Crystal	Symmetry	Functional	Eg (HSE06) [eV]
MgFe2TeCl4	C2, monoclinic	HSE06	1.12
Na3Cr4O8	R-3m	HSE06	1.31
Ca4FeO5	R-3m, rhombohedral	HSE06	3.34
RbCr5Te8	C2/m, monoclinic	HSE06	0.00